DFT results

At the LDA level, CdIn2S4 [Fd-3m] shows a cell volume of 1261 Å³ and a number of atoms in the cell of 56.

At the r2SCAN level, Mn5Ir [Cmmm] shows a cell volume of 169.2 Å³ and a number of formula units Z of 2.

According to vdW-DF, ordered Cs1.5K0.5Te [P-4m2] has a unit cell volume (6 atoms) of 339.8 Å³.

At the PET-OMat-S (machine-learned potential) level, MgHgCd3S5 [R3m] shows a cell volume (hexagonal axes) of 770.7 Å³, a number of formula units Z of 3 and a volume per atom of 25.69 Å³.

According to r2SCAN, Ni2B [Fm-3m] has a cell volume V of 111.7 Å³ and a number of formula units Z of 4.

At the r²SCAN+U level, Y2Mo4O15 [P21/c] shows a conventional cell volume of 668.6 Å³ and a number of formula units Z of 2.

At the r²SCAN+D4 level, CdSe2O5 [C2/c] shows a volume of the unit cell of 473.6 Å³ and a number of atoms in the cell of 32.

According to HSE06, CeHf7O16 [P1] has a unit cell volume of 274.8 Å³, a number of formula units Z of 1 and a volume per atom of 11.45 Å³.

At the r2SCAN level, Ti2W4Tc [Amm2] shows a unit cell volume of 435.4 Å³, a number of atoms in the cell of 28 and a volume per atom of 15.55 Å³.

According to r2SCAN, Ca2La3Ge3 [P6_3/mcm] has a cell volume of 469.8 Å³ and a number of formula units Z of 2.

At the r2SCAN level, La2Ni4P3 [I-4m2] shows a volume of the conventional unit cell of 293.9 Å³, a number of formula units Z of 2 and a volume per atom of 16.33 Å³.

According to PBEsol, La8P3NS3 [R-3m] has a cell volume V (hexagonal axes) of 1188 Å³, a number of atoms in the cell of 45 and a volume per atom of 26.40 Å³.